r²SCAN+rVV10 gives AgMn2InSe4 (space group I-42m) a Cv (T = 50 K) of 80.8 J/(mol K), a Cv (T = 100 K) of 140.8 J/(mol K), a Cv (T = 200 K) of 180.8 J/(mol K), a Cv (T = 298 K) of 190.4 J/(mol K), a Cv (T = 600 K) of 197.6 J/(mol K) and a Cv (T = 1000 K) of 198.4 J/(mol K). DFT (r2SCAN) predicts that Sc4Zn2Al5 (space group P2/m) has an energy above the hull (EAH) of 91 meV/atom, a cohesion energy of 3.77 eV per atom, a density of states at the Fermi level of 0.64 per eV per atom, a γ_band of 16.5 mJ/(mol K²) and a theoretical density of 3.65 g/cm³. r²SCAN+U predicts that AgNiPd2O6 (space group C2/m) has a lattice vibrational entropy at 50 K of 21 J/(mol K), a lattice vibrational entropy at 100 K of 55 J/(mol K), a lattice vibrational entropy at 200 K of 128 J/(mol K), a lattice vibrational entropy at 298 K of 194 J/(mol K), a lattice vibrational entropy at 600 K of 343 J/(mol K) and a lattice vibrational entropy at 1000 K of 465 J/(mol K). DFT (r2SCAN) gives YScO3 (space group R-3) a Cv (T = 50 K) of 10.5 J/(mol K), a Cv (T = 100 K) of 35.5 J/(mol K), a Cv (T = 200 K) of 78.0 J/(mol K), a Cv (T = 298 K) of 98.5 J/(mol K), a Cv (T = 600 K) of 117.0 J/(mol K) and a Cv (T = 1000 K) of 122.0 J/(mol K).